Simulation summary

- Sr2P3 in Pnna: r2SCAN unscreened plasma frequency 2.86 eV, root-mean-square Fermi velocity 5.13 ×10⁵ m/s, electrical resistivity times electron MFP 32.6 ×10⁻¹⁶ Ω m², lowest plasma frequency ω_p 0.76 eV, max. plasma freq. 3.71 eV, ρλ along the most favorable axis 20.6 ×10⁻¹⁶ Ω m²
- K2AgPdF6 in Fm-3m: r2SCAN unscreened plasma frequency 2.01 eV, root-mean-square Fermi velocity 4.45 ×10⁵ m/s, electrical resistivity times electron MFP 57.6 ×10⁻¹⁶ Ω m², spin polarisation of the current 100 %
- C1 Mg1 Rh3 in Pm-3m: r2SCAN unscreened plasma frequency 4.19 eV, root-mean-square Fermi velocity 3.57 ×10⁵ m/s, electrical resistivity times electron MFP 10.7 ×10⁻¹⁶ Ω m²
- Pt6 Rh1 Zr1 in P4/mmm: r2SCAN unscreened plasma frequency 4.42 eV, root-mean-square Fermi velocity 3.67 ×10⁵ m/s, electrical resistivity times electron MFP 10.8 ×10⁻¹⁶ Ω m², lowest plasma frequency ω_p 4.21 eV, max. plasma freq. 4.52 eV, ρλ along the most favorable axis 10.7 ×10⁻¹⁶ Ω m²
- Ga1 Ni6 Sc2 in C2/m: r2SCAN unscreened plasma frequency 3.10 eV, root-mean-square Fermi velocity 2.81 ×10⁵ m/s, electrical resistivity times electron MFP 15.4 ×10⁻¹⁶ Ω m², lowest plasma frequency ω_p 2.69 eV, max. plasma freq. 3.49 eV, ρλ along the most favorable axis 13.0 ×10⁻¹⁶ Ω m²
- In2 S4 Sc1 in Imma: r2SCAN unscreened plasma frequency 2.90 eV, root-mean-square Fermi velocity 4.38 ×10⁵ m/s, electrical resistivity times electron MFP 26.1 ×10⁻¹⁶ Ω m², lowest plasma frequency ω_p 2.87 eV, max. plasma freq. 2.96 eV, ρλ along the most favorable axis 25.0 ×10⁻¹⁶ Ω m²
- Al2 La1 Zn2 in I4/mmm: r2SCAN unscreened plasma frequency 5.08 eV, root-mean-square Fermi velocity 8.36 ×10⁵ m/s, electrical resistivity times electron MFP 16.5 ×10⁻¹⁶ Ω m², lowest plasma frequency ω_p 4.87 eV, max. plasma freq. 5.18 eV, ρλ along the most favorable axis 16.2 ×10⁻¹⁶ Ω m²
- Hf2ZrNiPd3As4 in Pm: r2SCAN unscreened plasma frequency 1.06 eV, root-mean-square Fermi velocity 3.00 ×10⁵ m/s, electrical resistivity times electron MFP 138 ×10⁻¹⁶ Ω m², lowest plasma frequency ω_p 0.84 eV, max. plasma freq. 1.17 eV, ρλ along the most favorable axis 101 ×10⁻¹⁶ Ω m²
- Ir3 Se8 in R-3: r2SCAN unscreened plasma frequency 2.17 eV, root-mean-square Fermi velocity 2.99 ×10⁵ m/s, electrical resistivity times electron MFP 35.5 ×10⁻¹⁶ Ω m², lowest plasma frequency ω_p 1.12 eV, max. plasma freq. 2.54 eV, ρλ along the most favorable axis 27.0 ×10⁻¹⁶ Ω m²
- Cr3 Ir2 Rh3 in Immm: r2SCAN unscreened plasma frequency 4.65 eV, root-mean-square Fermi velocity 3.75 ×10⁵ m/s, electrical resistivity times electron MFP 9.48 ×10⁻¹⁶ Ω m², lowest plasma frequency ω_p 3.75 eV, max. plasma freq. 5.10 eV, ρλ along the most favorable axis 8.00 ×10⁻¹⁶ Ω m²
- B1 S2 Se1 Y4 in I-4m2: r2SCAN unscreened plasma frequency 3.40 eV, root-mean-square Fermi velocity 6.33 ×10⁵ m/s, electrical resistivity times electron MFP 27.9 ×10⁻¹⁶ Ω m², lowest plasma frequency ω_p 2.83 eV, max. plasma freq. 3.65 eV, ρλ along the most favorable axis 25.3 ×10⁻¹⁶ Ω m²
- CaNiSi in P21/c: r2SCAN unscreened plasma frequency 2.58 eV, root-mean-square Fermi velocity 4.06 ×10⁵ m/s, electrical resistivity times electron MFP 31.7 ×10⁻¹⁶ Ω m², lowest plasma frequency ω_p 2.01 eV, max. plasma freq. 2.83 eV, ρλ along the most favorable axis 25.4 ×10⁻¹⁶ Ω m²
- YTi2Si2 in I4/mmm: r2SCAN unscreened plasma frequency 2.32 eV, root-mean-square Fermi velocity 3.48 ×10⁵ m/s, electrical resistivity times electron MFP 34.1 ×10⁻¹⁶ Ω m², lowest plasma frequency ω_p 2.26 eV, max. plasma freq. 2.34 eV, ρλ along the most favorable axis 33.7 ×10⁻¹⁶ Ω m²
- Ta5 Ti1 in Cmmm: r2SCAN unscreened plasma frequency 5.34 eV, root-mean-square Fermi velocity 3.90 ×10⁵ m/s, electrical resistivity times electron MFP 7.44 ×10⁻¹⁶ Ω m², lowest plasma frequency ω_p 4.83 eV, max. plasma freq. 6.14 eV, ρλ along the most favorable axis 5.67 ×10⁻¹⁶ Ω m²
- CaLa2N in P-3m1: r²SCAN+rVV10 unscreened plasma frequency 2.29 eV, root-mean-square Fermi velocity 3.87 ×10⁵ m/s, electrical resistivity times electron MFP 37.5 ×10⁻¹⁶ Ω m², lowest plasma frequency ω_p 2.25 eV, max. plasma freq. 2.31 eV, ρλ along the most favorable axis 37.0 ×10⁻¹⁶ Ω m²
- Au8 Cu2 Hf1 in C2/m: r2SCAN unscreened plasma frequency 4.14 eV, root-mean-square Fermi velocity 6.76 ×10⁵ m/s, electrical resistivity times electron MFP 20.6 ×10⁻¹⁶ Ω m², lowest plasma frequency ω_p 3.78 eV, max. plasma freq. 4.43 eV, ρλ along the most favorable axis 17.4 ×10⁻¹⁶ Ω m²
- Y2IrAuGa4 in Amm2: r2SCAN unscreened plasma frequency 3.90 eV, root-mean-square Fermi velocity 5.52 ×10⁵ m/s, electrical resistivity times electron MFP 19.0 ×10⁻¹⁶ Ω m², lowest plasma frequency ω_p 3.03 eV, max. plasma freq. 4.81 eV, ρλ along the most favorable axis 12.8 ×10⁻¹⁶ Ω m²
- Ba2 Ga3 Ge1 Zn4 in P-4m2: r2SCAN unscreened plasma frequency 4.61 eV, root-mean-square Fermi velocity 6.37 ×10⁵ m/s, electrical resistivity times electron MFP 15.4 ×10⁻¹⁶ Ω m², lowest plasma frequency ω_p 3.26 eV, max. plasma freq. 5.16 eV, ρλ along the most favorable axis 12.3 ×10⁻¹⁶ Ω m²
- Ce2 Mg1 Ni2 in P4/mbm: r2SCAN unscreened plasma frequency 2.68 eV, root-mean-square Fermi velocity 2.09 ×10⁵ m/s, electrical resistivity times electron MFP 16.8 ×10⁻¹⁶ Ω m², lowest plasma frequency ω_p 2.67 eV, max. plasma freq. 2.70 eV, ρλ along the most favorable axis 16.7 ×10⁻¹⁶ Ω m²
- In1 Sc2 Te6 Tl3 in C2/m: r²SCAN+rVV10 unscreened plasma frequency 1.26 eV, root-mean-square Fermi velocity 3.29 ×10⁵ m/s, electrical resistivity times electron MFP 123 ×10⁻¹⁶ Ω m², lowest plasma frequency ω_p 1.16 eV, max. plasma freq. 1.33 eV, ρλ along the most favorable axis 107 ×10⁻¹⁶ Ω m²
- Rh1 Sc3 Zn1 in Cmcm: r2SCAN unscreened plasma frequency 2.33 eV, root-mean-square Fermi velocity 2.37 ×10⁵ m/s, electrical resistivity times electron MFP 23.6 ×10⁻¹⁶ Ω m², lowest plasma frequency ω_p 2.06 eV, max. plasma freq. 2.76 eV, ρλ along the most favorable axis 17.7 ×10⁻¹⁶ Ω m²
- Al1 Cu5 Pd2 in Pbam: r2SCAN unscreened plasma frequency 5.25 eV, root-mean-square Fermi velocity 7.37 ×10⁵ m/s, electrical resistivity times electron MFP 14.5 ×10⁻¹⁶ Ω m², lowest plasma frequency ω_p 4.85 eV, max. plasma freq. 5.62 eV, ρλ along the most favorable axis 12.8 ×10⁻¹⁶ Ω m²
- Hf1 Ni2 Ta3 in Fmm2: r2SCAN unscreened plasma frequency 3.52 eV, root-mean-square Fermi velocity 2.69 ×10⁵ m/s, electrical resistivity times electron MFP 11.5 ×10⁻¹⁶ Ω m², lowest plasma frequency ω_p 3.22 eV, max. plasma freq. 3.68 eV, ρλ along the most favorable axis 10.4 ×10⁻¹⁶ Ω m²
- MgTi2Ir2CuAl2 in P-4m2: r2SCAN unscreened plasma frequency 2.58 eV, root-mean-square Fermi velocity 2.69 ×10⁵ m/s, electrical resistivity times electron MFP 21.2 ×10⁻¹⁶ Ω m², lowest plasma frequency ω_p 2.41 eV, max. plasma freq. 2.90 eV, ρλ along the most favorable axis 16.6 ×10⁻¹⁶ Ω m²